{"compound": "orthorhombic KCuZrS3", "space_group": "#63", "method": "r2SCAN", "energy above the convex hull [meV atom⁻¹]": 0.0, "cohesive energy E_c [eV atom⁻¹]": 4.71, "mass per unit volume [g cm⁻³]": 3.71}
{"compound": "monoclinic Tl2SrNb2O7", "space_group": "#12", "method": "r²SCAN+rVV10", "energy above the convex hull [meV atom⁻¹]": 0.0, "cohesive energy E_c [eV atom⁻¹]": 5.92, "mass per unit volume [g cm⁻³]": 7.39, "DFT+SOC formation energy [eV atom⁻¹]": -2.551}
{"compound": "SrTcO3", "space_group": "Pnma", "method": "r2SCAN", "energy above the convex hull [meV atom⁻¹]": 0.0, "cohesive energy E_c [eV atom⁻¹]": 5.74, "mass per unit volume [g cm⁻³]": 6.27}
{"compound": "tetragonal Ca12Al14O33", "space_group": "#82", "method": "r2SCAN", "energy above the convex hull [meV atom⁻¹]": 17, "cohesive energy E_c [eV atom⁻¹]": 6.16, "mass per unit volume [g cm⁻³]": 2.69, "expt.": "Ca12Al14O33 (mayenite, I-43d): density = 2.68 g/cm³ (calculated from X-ray cell)"}
{"compound": "Tl3Cd2NpSe6", "space_group": "C2/m", "method": "r²SCAN+rVV10", "energy above the convex hull [meV atom⁻¹]": 58, "cohesive energy E_c [eV atom⁻¹]": 3.35, "mass per unit volume [g cm⁻³]": 7.94}
{"compound": "monoclinic Rb2RuCl4F2", "space_group": "#12", "method": "r²SCAN+rVV10", "energy above the convex hull [meV atom⁻¹]": 8, "cohesive energy E_c [eV atom⁻¹]": 3.63, "mass per unit volume [g cm⁻³]": 3.43}
{"compound": "rhombohedral Bi2Te3", "space_group": "#160", "method": "r²SCAN+rVV10", "energy above the convex hull [meV atom⁻¹]": 10, "cohesive energy E_c [eV atom⁻¹]": 2.78, "mass per unit volume [g cm⁻³]": 7.50, "DFT+SOC formation energy [eV atom⁻¹]": -0.180, "expt.": "Bi2Te3 (R-3m): cohesive energy = 2.34 eV per atom (heats of formation), formation enthalpy = -77.4 kJ/mol (298 K); Bi2Te3 (tellurobismuthite, R-3m): density = 7.74 g/cm³"}
{"compound": "trigonal ordered CsLaTe1.5S0.5", "space_group": "#156", "method": "r²SCAN+rVV10", "energy above the convex hull [meV atom⁻¹]": 21, "cohesive energy E_c [eV atom⁻¹]": 4.42, "mass per unit volume [g cm⁻³]": 5.01, "DFT+SOC formation energy [eV atom⁻¹]": -1.844}